Task: estimate the HSE06 + spin-orbit coupling result for monoclinic BiTeSe3 [P2_1/m].
Answer: undoped conductivity over relaxation time (third, 300 K) 21 ×10¹⁸ per Ω m s, undoped conductivity over relaxation time (third, 600 K) 20 ×10¹⁸ per Ω m s and undoped conductivity over relaxation time (third, 900 K) 19 ×10¹⁸ per Ω m s

Q: What does HSE06 + spin-orbit coupling give for the junction between CdSe and In0.0625Al0.9375As0.125Sb0.875, pseudomorphic on Zn0.75Mg0.25Te(110) (remark: this method failed a lab check: barrier for electrons)?
A: The electron barrier from the first layer into the second is 1.300 eV.